DFT (r2SCAN) predicts that tetragonal Hf₂NiZnN (P4/nmm) has an energy above hull (E_hull) of 93 meV per atom, a cohesion energy of 5.67 eV per atom, a DOS at the Fermi level of 0.36 per eV per atom, a bare Sommerfeld coefficient of 4.20 mJ/(mol K²), a density ρ of 11.95 g/cm³ and a ΔEf with SOC of -0.938 eV per atom.
DFT (r2SCAN) gives Ca2Au5Ge3 (Ibam) an energy above hull (E_hull) of 42 meV per atom, a cohesion energy of 3.76 eV per atom, a DOS at the Fermi level of 0.34 per eV per atom, a bare Sommerfeld coefficient of 8.1 mJ/(mol K²), a density ρ of 10.32 g/cm³ and a ΔEf with SOC of -0.481 eV per atom.
DFT (r2SCAN) gives tetragonal Ni₉SnSb₂ (P4/mmm) an energy above hull (E_hull) of 22 meV per atom, a cohesion energy of 4.29 eV per atom, a DOS at the Fermi level of 0.65 per eV per atom, a bare Sommerfeld coefficient of 18.2 mJ/(mol K²), a density ρ of 9.81 g/cm³ and a ΔEf with SOC of -0.105 eV per atom.
r²SCAN+rVV10 predicts that monoclinic IrBi₂ (C2/m) has an energy above hull (E_hull) of 46 meV per atom, a cohesion energy of 4.24 eV per atom, a DOS at the Fermi level of 0.43 per eV per atom, a bare Sommerfeld coefficient of 3.06 mJ/(mol K²), a density ρ of 13.13 g/cm³ and a ΔEf with SOC of 0.057 eV per atom.
DFT (r2SCAN) predicts that Pd4S (P-421c) has an energy above hull (E_hull) of 0.0 meV per atom, a cohesion energy of 4.09 eV per atom, a DOS at the Fermi level of 0.49 per eV per atom, a bare Sommerfeld coefficient of 5.75 mJ/(mol K²) and a density ρ of 10.2 g/cm³. Measurements on it find a density of 10.27 g/cm³ (single crystal, 298 K).
r²SCAN+rVV10 predicts that monoclinic SbTe₃ (C2/m) has an energy above hull (E_hull) of 111 meV per atom, a cohesion energy of 2.55 eV per atom, a DOS at the Fermi level of 0.56 per eV per atom, a bare Sommerfeld coefficient of 5.28 mJ/(mol K²), a density ρ of 6.70 g/cm³ and a ΔEf with SOC of 0.028 eV per atom.
r²SCAN+rVV10 predicts that trigonal AuBi₂ (P3̄m1) has an energy above hull (E_hull) of 11 meV per atom, a cohesion energy of 2.96 eV per atom, a DOS at the Fermi level of 0.46 per eV per atom, a bare Sommerfeld coefficient of 3.24 mJ/(mol K²), a density ρ of 12.23 g/cm³ and a ΔEf with SOC of 0.006 eV per atom.
r²SCAN+rVV10 predicts that monoclinic La₄B₂CI₅ (C2/m) has an energy above hull (E_hull) of 3 meV per atom, a cohesion energy of 5.05 eV per atom, a DOS at the Fermi level of 0.11 per eV per atom, a bare Sommerfeld coefficient of 3.1 mJ/(mol K²), a density ρ of 5.27 g/cm³ and a ΔEf with SOC of -1.329 eV per atom.
DFT (r2SCAN) gives tetragonal HfTaC₂ (P4/mmm) an energy above hull (E_hull) of 27 meV per atom, a cohesion energy of 8.29 eV per atom, a DOS at the Fermi level of 0.26 per eV per atom, a bare Sommerfeld coefficient of 2.40 mJ/(mol K²), a density ρ of 13.59 g/cm³ and a ΔEf with SOC of -0.901 eV per atom. In experiments on Ta0.5Hf0.5C (alloy, rock salt, Fm-3m), the density is 13.6 g/cm³ (X-ray diffraction).
DFT (r2SCAN) gives MoMnPt14 (P4/mmm) an energy above hull (E_hull) of 18 meV per atom, a cohesion energy of 5.75 eV per atom, a DOS at the Fermi level of 1.06 per eV per atom, a bare Sommerfeld coefficient of 40.0 mJ/(mol K²), a density ρ of 19.7 g/cm³ and a ΔEf with SOC of -0.214 eV per atom.
DFT (r2SCAN) gives LaTh3S4 (Cmmm) an energy above hull (E_hull) of 12 meV per atom, a cohesion energy of 6.32 eV per atom, a DOS at the Fermi level of 0.53 per eV per atom, a bare Sommerfeld coefficient of 10.00 mJ/(mol K²), a density ρ of 8.38 g/cm³ and a ΔEf with SOC of -2.116 eV per atom.
DFT (r2SCAN) gives hexagonal La₂Mg₆Ag₃ (P6̄2m) an energy above hull (E_hull) of 100 meV per atom, a cohesion energy of 2.55 eV per atom, a DOS at the Fermi level of 0.84 per eV per atom, a bare Sommerfeld coefficient of 21.8 mJ/(mol K²) and a density ρ of 4.51 g/cm³.
DFT (r2SCAN) gives monoclinic ordered Mg₁.₅Zn₀.₅Ag₃ (P2₁/m) an energy above hull (E_hull) of 15 meV per atom, a cohesion energy of 2.52 eV per atom, a DOS at the Fermi level of 0.27 per eV per atom, a bare Sommerfeld coefficient of 3.25 mJ/(mol K²) and a density ρ of 7.53 g/cm³.
DFT (r2SCAN) predicts that ψ-Au₃In₂ has an energy above hull (E_hull) of 7 meV per atom, a cohesion energy of 3.23 eV per atom, a DOS at the Fermi level of 0.26 per eV per atom, a bare Sommerfeld coefficient of 3.10 mJ/(mol K²), a density ρ of 12.85 g/cm³ and a ΔEf with SOC of -0.223 eV per atom.
DFT (r2SCAN) predicts that BaMgAl (C2/m) has an energy above hull (E_hull) of 90 meV per atom, a cohesion energy of 2.56 eV per atom, a DOS at the Fermi level of 0.66 per eV per atom, a bare Sommerfeld coefficient of 4.65 mJ/(mol K²) and a density ρ of 3.07 g/cm³.
DFT (r2SCAN) gives NaLi4F6 (Cmcm) an energy above hull (E_hull) of 72 meV per atom, a cohesion energy of 3.93 eV per atom, a DOS at the Fermi level of 0.46 per eV per atom, a bare Sommerfeld coefficient of 12.0 mJ/(mol K²) and a density ρ of 2.72 g/cm³.
DFT (r2SCAN) predicts that tetragonal RuPt₃ (P4/mmm) has an energy above hull (E_hull) of 3 meV per atom, a cohesion energy of 5.85 eV per atom, a DOS at the Fermi level of 1.19 per eV per atom, a bare Sommerfeld coefficient of 11.16 mJ/(mol K²), a density ρ of 19.22 g/cm³ and a ΔEf with SOC of -0.011 eV per atom.
DFT (r2SCAN) predicts that tetragonal Fe₂RhSi (P4mm) has an energy above hull (E_hull) of 92 meV per atom, a cohesion energy of 5.23 eV per atom, a DOS at the Fermi level of 0.31 per eV per atom, a bare Sommerfeld coefficient of 2.92 mJ/(mol K²) and a density ρ of 8.41 g/cm³.
DFT (r2SCAN) predicts that orthorhombic LaHf₂CuP₄ (Cmcm) has an energy above hull (E_hull) of 0.0 meV per atom, a cohesion energy of 5.51 eV per atom, a DOS at the Fermi level of 0.15 per eV per atom, a bare Sommerfeld coefficient of 2.72 mJ/(mol K²), a density ρ of 7.24 g/cm³ and a ΔEf with SOC of -1.242 eV per atom.
DFT (r2SCAN) gives hexagonal Hf₁₀Ga₃Sb₃ (P6̄2m) an energy above hull (E_hull) of 34 meV per atom, a cohesion energy of 5.54 eV per atom, a DOS at the Fermi level of 0.44 per eV per atom, a bare Sommerfeld coefficient of 16.5 mJ/(mol K²), a density ρ of 11.97 g/cm³ and a ΔEf with SOC of -0.553 eV per atom.
DFT (r2SCAN) predicts that monoclinic Ca₃Au₂Ga₄ (C2/m) has an energy above hull (E_hull) of 14 meV per atom, a cohesion energy of 3.42 eV per atom, a DOS at the Fermi level of 0.40 per eV per atom, a bare Sommerfeld coefficient of 8.46 mJ/(mol K²), a density ρ of 6.81 g/cm³ and a ΔEf with SOC of -0.714 eV per atom.
DFT (r2SCAN) gives tetragonal CaCu₆Sn₂ (P4/mmm) an energy above hull (E_hull) of 91 meV per atom, a cohesion energy of 3.65 eV per atom, a DOS at the Fermi level of 0.33 per eV per atom, a bare Sommerfeld coefficient of 6.93 mJ/(mol K²), a density ρ of 7.18 g/cm³ and a ΔEf with SOC of -0.097 eV per atom.
DFT (r2SCAN) predicts that Y5As4Se (Immm) has an energy above hull (E_hull) of 3 meV per atom, a cohesion energy of 5.37 eV per atom, a DOS at the Fermi level of 0.19 per eV per atom, a bare Sommerfeld coefficient of 4.4 mJ/(mol K²) and a density ρ of 5.57 g/cm³.
DFT (r2SCAN) gives Nb8W2Mo (C2/m) an energy above hull (E_hull) of 8 meV per atom, a cohesion energy of 6.68 eV per atom, a DOS at the Fermi level of 0.93 per eV per atom, a bare Sommerfeld coefficient of 24.1 mJ/(mol K²), a density ρ of 10.52 g/cm³ and a ΔEf with SOC of -0.034 eV per atom.